{"formula": "Sc2RuNi", "sg": "P4/mmm", "xc": "DFT-LDA", "E_f [eV atom⁻¹]": -0.61}